Calculated properties

| Crystal | Symmetry | Case | Theory | Remark | Result |
|---|---|---|---|---|---|
| O11 Sm2 Te4 | C2/c | - | HSE | 4f levels left out | calculated energy gap 4.64 eV |
| Au2 Ge1 In1 | Pmmn | - | r²SCAN | - | shear elastic modulus 22 GPa; Young's modulus E 62 GPa |
| HfCrZn4 | F-43m | - | r²SCAN | - | electron occupation of the 5d subshell per hafnium atom 3.7; Hf 5d-band center vs. EF (occupied states) -2.38 eV; electron occupation of the 3d subshell per chromium atom 5.3; Cr 3d-band center vs. EF (occupied states) -1.94 eV; electron occupation of the 3d subshell per zinc atom 9.9; Zn 3d-band center vs. EF (occupied states) -7.86 eV |
| Au2 Ga2 Ni1 | P2₁/m | - | r²SCAN | metallic, and in good metals electrons carry most of the heat | K/G 3.70; longitudinal elastic wave velocity (vl) 3.75 km/s; transverse elastic wave velocity vt 1.67 km/s; Debye-averaged speed of sound 1.88 km/s; ΘD 223 K; κL,min 0.62 W/m-K |
| Co1 Ni2 Pt1 Sc4 | R3̄m | - | r²SCAN | - | free-carrier plasma frequency 2.35 eV; r.m.s. Fermi speed 2.66 ×10⁵ m/s; product of electrical resistivity ρ and carrier mean free path λ 26.2 ×10⁻¹⁶ Ω m²; ħω_p,min 1.71 eV; ωp,max 2.61 eV; product of bulk resistivity and mean free path (ρ0λ) along the optimal axis 21.8 ×10⁻¹⁶ Ω m² |
| Ag1 Al3 Ga3 | P1̄ | - | r²SCAN | - | formation energy 0.10 eV per atom |
| K1 Mn2 N2 | I4/mmm | - | r²SCAN | the magnetic order is undecided | maximum magnetic moment on an individual atom 3.04 μB; Js 0.00 T; spin polarization ratio at the Fermi energy (absolute value) 0.00 %; lowest energy among non-FM spin configurations, referenced to FM -281 meV per magnetic atom |
| CaAuF6 | P-1 | - | r²SCAN | - | band-gap shift per unit pressure 7.0 meV/GPa; calculated volume deformation potential of the band gap aV -0.26 eV; calculated aV (lowest direct gap) -0.23 eV; d ln μ/d ln V of the magnetic moment μ -0.09; bulk modulus 36.7 GPa |
| AgGaSSe | I4̄2d | substitutionally disordered alloy | r²SCAN | - | mixing energy 5.0 meV per atom; alloy interaction parameter 0.040 eV per shared site; crystal density 5.18 g/cc; V/V_Vegard − 1 -0.2 % |
| AlF₃(011̄2)/Lu₂Ti₂O₇(100) heterostructure | - | - | r2SCAN+rVV10 with HSE06 band edges | - | valence band lineup (AlF₃ measured from Lu₂Ti₂O₇) -4.95 eV; conduction band lineup (AlF₃ measured from Lu₂Ti₂O₇) 1.52 eV |
| Tl2PbCeS4 | P2/m | - | r2SCAN+rVV10 | - | CBM effective mass 13.00 mₑ |
| InCrF6 | R-3 | at 600 K | r2SCAN+U | - | cubic-to-harmonic force ratio in percent at classical thermal displacements 27; four-phonon percentage of the total scattering rate of heat-carrying phonons 19; coherences' conductivity κC as a percentage of total lattice thermal conductivity 15 |
| Cu1 Ir2 Ta1 | I4/mmm | - | PET-OMat-S (machine-learned potential) | - | lowest ω_opt(Γ) (< 0 if imaginary) 129.8 cm-1 |
| C1 Fe1 Y2 | Immm | -1% isotropic strain within the (001) plane | r²SCAN | - | DOS near EF (about ±0.2 eV) 0.501 states/eV per atom; mean carrier speed at the Fermi energy 3.573 10⁵ m/s; spin polarization near the Fermi level -3.05 %; maximum spin magnetic moment on a single atom 1.593 μB |
| Hf1 La1 Na1 O4 | P4/nmm | at the lattice parameters of NaLaTiO₄ | r2SCAN+D3(BJ) | without LO-TO splitting | highest Γ-point phonon frequency 895 cm-1 |
| ordered Mg₀.₄Cd₀.₆Se | I4̄m2 | at 300 kelvin | r2SCAN+rVV10 | - | phononic part of the thermal conductivity 4.7 W/m-K; phonon thermal conductivity of the isotopically pure crystal 4.8 W/m-K; κ_lat (grain size 100 nm) 2.6 W/m-K; phonon thermal diffusivity 3.3 mm²/s; volumetric heat capacity at constant volume 1.43 MJ/(m³ K); heat-capacity-weighted phonon–phonon linewidth in per cent of frequency 1.5 |